Simulation summary

C16H11FO4 (space group P-1) was studied in r2SCAN+rVV10, where its E_above_hull equals 268 meV per atom, its atomisation energy per atom equals 5.31 eV per atom and its density ρ equals 1.57 g/cc.